Calculated properties

When CoTi2S3 (P6322) is calculated with GGA-PBEsol (remark: not the ground state), the magnetic moment per formula unit is 1.55 μB. We ran r²SCAN on Rh3Th3Sb4 (I-43d) and found that its total spin moment is 0.00 μB per formula unit. When TlCr5Se8 (C2/m) is calculated with optB88-vdW, the magnetic moment is 3.00 μB/formula unit. We ran SOGGA on Ca2Mn4PbGe3 (Amm2) (remark: another spin order may be lower) and found that its net moment per formula unit is 8.29 μB. We ran r²SCAN on Mn5Fe2Li5O12 (C2) (remark: another spin order may be lower) and found that its total spin moment is 4.01 μB/formula unit. We ran r²SCAN on ReW2Hf (Fm-3m) and found that its M_tot per f.u. is 0.00 μB. When HfVO4 (P21) is calculated with vdW-DF-cx (remark: another spin order may be lower), the total magnetic moment per formula unit is 1.00 μB. We ran r²SCAN on NiCuCa2N2 (Pmmm) and found that its net moment is 0.00 μB/formula unit. We ran r2SCAN+rVV10 on Mo3SbS3 (R-3) and found that its magnetic moment is 0.00 μB per formula unit. When Mo2WMgN6 (R3m) is calculated with r2SCANh, the total spin moment is 0.00 μB per formula unit. When Ag2Rb2TeS (Pmma) is calculated with HSE06+D3, the magnetic moment per formula unit is 0.00 μB. We ran optB86b-vdW on RbSbSe (Pnma) and found that its total spin moment is 0.00 μB per formula unit.